Computed values

CaLaRhGe2 (C2/m, #12) | hybrid DFT (HSE06) | theoretical band-gap energy: 0.00 eV